We ran DFT (r2SCAN) on Ba5(PO4)3F [P63/m] and found that its bulk over shear modulus is 2.32, its longitudinal sound speed is 4.85 km/s, its transverse sound speed is 2.54 km/s, its mean sound speed is 2.84 km/s, its Debye temperature is 331 K and its minimum lattice thermal conductivity is 0.85 W/(m K).
When LaRu2AlC [Cmcm] is calculated with DFT (r2SCAN) (remark: metallic, and in good metals electrons carry most of the heat), the bulk over shear modulus is 2.63, the longitudinal sound speed is 5.39 km/s, the transverse sound speed is 2.71 km/s, the mean sound speed is 3.04 km/s, the Debye temperature is 353 K and the minimum lattice thermal conductivity is 0.92 W/(m K).
We ran DFT (r2SCAN) on CaPtZn2Si [Imm2] (remark: metallic, and in good metals electrons carry most of the heat) and found that its bulk over shear modulus is 2.92, its longitudinal sound speed is 4.30 km/s, its transverse sound speed is 2.08 km/s, its mean sound speed is 2.34 km/s, its Debye temperature is 267 K and its minimum lattice thermal conductivity is 0.69 W/(m K).
We ran DFT (r2SCAN) on PdPt6Zn [P4/mmm] (remark: metallic, and in good metals electrons carry most of the heat) and found that its bulk over shear modulus is 3.43, its longitudinal sound speed is 4.26 km/s, its transverse sound speed is 1.95 km/s, its mean sound speed is 2.20 km/s, its Debye temperature is 265 K and its minimum lattice thermal conductivity is 0.75 W/(m K).
We ran r2SCAN+rVV10 on C11H10ClCuN3O2 [P-1] and found that its bulk over shear modulus is 2.25, its longitudinal sound speed is 3.73 km/s, its transverse sound speed is 1.97 km/s, its mean sound speed is 2.20 km/s, its Debye temperature is 306 K and its minimum lattice thermal conductivity is 0.93 W/(m K).
When IO3 (diiodine hexaoxide) [P-1] is calculated with r2SCAN+rVV10, the bulk over shear modulus is 2.19, the longitudinal sound speed is 3.81 km/s, the transverse sound speed is 2.03 km/s, the mean sound speed is 2.27 km/s, the Debye temperature is 284 K and the minimum lattice thermal conductivity is 0.78 W/(m K).
We ran DFT (r2SCAN) on Ca2NiPtZn [Imm2] (remark: metallic, and in good metals electrons carry most of the heat) and found that its bulk over shear modulus is 2.28, its longitudinal sound speed is 4.27 km/s, its transverse sound speed is 2.25 km/s, its mean sound speed is 2.51 km/s, its Debye temperature is 276 K and its minimum lattice thermal conductivity is 0.66 W/(m K).
When Nb4PdIn [Cmmm] is calculated with DFT (r2SCAN) (remark: metallic, and in good metals electrons carry most of the heat), the bulk over shear modulus is 2.76, the longitudinal sound speed is 5.15 km/s, the transverse sound speed is 2.55 km/s, the mean sound speed is 2.86 km/s, the Debye temperature is 326 K and the minimum lattice thermal conductivity is 0.83 W/(m K).
We ran DFT (r2SCAN) on Cu3MnSe2S2 [C2] (remark: metallic, and in good metals electrons carry most of the heat) and found that its bulk over shear modulus is 4.55, its longitudinal sound speed is 4.30 km/s, its transverse sound speed is 1.77 km/s, its mean sound speed is 2.01 km/s, its Debye temperature is 223 K and its minimum lattice thermal conductivity is 0.61 W/(m K).
We ran DFT (r2SCAN) on SrN (strontium mononitride) [C2/m] and found that its bulk over shear modulus is 1.52, its longitudinal sound speed is 4.53 km/s, its transverse sound speed is 2.69 km/s, its mean sound speed is 2.97 km/s, its Debye temperature is 319 K and its minimum lattice thermal conductivity is 0.72 W/(m K).
When HfNbMo6 [Amm2] is calculated with DFT (r2SCAN) (remark: metallic, and in good metals electrons carry most of the heat), the bulk over shear modulus is 2.54, the longitudinal sound speed is 5.76 km/s, the transverse sound speed is 2.93 km/s, the mean sound speed is 3.28 km/s, the Debye temperature is 384 K and the minimum lattice thermal conductivity is 1.0 W/(m K).
We ran DFT (r2SCAN) on V2CrGe [P4_2/mmc] (remark: metallic, and in good metals electrons carry most of the heat) and found that its bulk over shear modulus is 1.44, its longitudinal sound speed is 6.49 km/s, its transverse sound speed is 3.89 km/s, its mean sound speed is 4.30 km/s, its Debye temperature is 546 K and its minimum lattice thermal conductivity is 1.4 W/(m K).
When Lu6Mn23 [Fm-3m] is calculated with DFT (r2SCAN) (remark: metallic, and in good metals electrons carry most of the heat), the bulk over shear modulus is 1.08, the longitudinal sound speed is 4.53 km/s, the transverse sound speed is 2.92 km/s, the mean sound speed is 3.20 km/s, the Debye temperature is 371 K and the minimum lattice thermal conductivity is 0.87 W/(m K).
We ran DFT (r2SCAN) on Ti2FeRu [Fm-3m] (remark: metallic, and in good metals electrons carry most of the heat) and found that its bulk over shear modulus is 1.91, its longitudinal sound speed is 6.91 km/s, its transverse sound speed is 3.84 km/s, its mean sound speed is 4.28 km/s, its Debye temperature is 533 K and its minimum lattice thermal conductivity is 1.4 W/(m K).
We ran DFT (r2SCAN) on LaPd2AsP [P4/nmm] (remark: metallic, and in good metals electrons carry most of the heat) and found that its bulk over shear modulus is 2.90, its longitudinal sound speed is 4.74 km/s, its transverse sound speed is 2.30 km/s, its mean sound speed is 2.59 km/s, its Debye temperature is 290 K and its minimum lattice thermal conductivity is 0.73 W/(m K).
We ran DFT (r2SCAN) on BaMg3(CO3)4 [R32] and found that its bulk over shear modulus is 2.36, its longitudinal sound speed is 6.70 km/s, its transverse sound speed is 3.48 km/s, its mean sound speed is 3.90 km/s, its Debye temperature is 523 K and its minimum lattice thermal conductivity is 1.5 W/(m K).
We ran DFT (r2SCAN) on La4MgPt [F-43m] (remark: metallic, and in good metals electrons carry most of the heat) and found that its bulk over shear modulus is 2.43, its longitudinal sound speed is 3.20 km/s, its transverse sound speed is 1.65 km/s, its mean sound speed is 1.85 km/s, its Debye temperature is 173 K and its minimum lattice thermal conductivity is 0.36 W/(m K).
We ran DFT (r2SCAN) on NbVPd4 [Pmmm] (remark: metallic, and in good metals electrons carry most of the heat) and found that its bulk over shear modulus is 2.50, its longitudinal sound speed is 5.30 km/s, its transverse sound speed is 2.71 km/s, its mean sound speed is 3.03 km/s, its Debye temperature is 366 K and its minimum lattice thermal conductivity is 0.98 W/(m K).
We ran DFT (r2SCAN) on MgRuB [Fddd] (remark: metallic, and in good metals electrons carry most of the heat) and found that its bulk over shear modulus is 2.65, its longitudinal sound speed is 6.62 km/s, its transverse sound speed is 3.32 km/s, its mean sound speed is 3.72 km/s, its Debye temperature is 470 K and its minimum lattice thermal conductivity is 1.3 W/(m K).
When LaAgO3 [Pbcm] is calculated with DFT (r2SCAN), the bulk over shear modulus is 2.28, the longitudinal sound speed is 5.24 km/s, the transverse sound speed is 2.75 km/s, the mean sound speed is 3.08 km/s, the Debye temperature is 372 K and the minimum lattice thermal conductivity is 0.98 W/(m K).
We ran DFT (r2SCAN) on RhPt7 [Fm-3m] (remark: metallic, and in good metals electrons carry most of the heat) and found that its bulk over shear modulus is 3.30, its longitudinal sound speed is 4.23 km/s, its transverse sound speed is 1.96 km/s, its mean sound speed is 2.21 km/s, its Debye temperature is 266 K and its minimum lattice thermal conductivity is 0.74 W/(m K).
We ran DFT (r2SCAN) on La5Co2 [C2/c] (remark: metallic, and in good metals electrons carry most of the heat) and found that its bulk over shear modulus is 2.60, its longitudinal sound speed is 2.85 km/s, its transverse sound speed is 1.44 km/s, its mean sound speed is 1.61 km/s, its Debye temperature is 157 K and its minimum lattice thermal conductivity is 0.34 W/(m K).
We ran DFT (r2SCAN) on SrCu2Al3 [Cmcm] (remark: metallic, and in good metals electrons carry most of the heat) and found that its bulk over shear modulus is 1.42, its longitudinal sound speed is 5.79 km/s, its transverse sound speed is 3.49 km/s, its mean sound speed is 3.86 km/s, its Debye temperature is 436 K and its minimum lattice thermal conductivity is 1.0 W/(m K).
When Y3SnSe2 [Immm] is calculated with r2SCAN+rVV10 (remark: metallic, and in good metals electrons carry most of the heat), the bulk over shear modulus is 1.60, the longitudinal sound speed is 4.78 km/s, the transverse sound speed is 2.79 km/s, the mean sound speed is 3.09 km/s, the Debye temperature is 311 K and the minimum lattice thermal conductivity is 0.66 W/(m K).